ScGaF6 [Fm-3m], holes by r2SCAN+SOC => Seebeck coefficient α for a doping density of 1e+18/cm³ at 600 K 869 uV/K, Seebeck coefficient α for a doping density of 1e+19/cm³ at 600 K 671 uV/K, Seebeck coefficient α for a doping density of 1e+20/cm³ at 600 K 473 uV/K, Seebeck coefficient α for a doping density of 1e+21/cm³ at 600 K 274 uV/K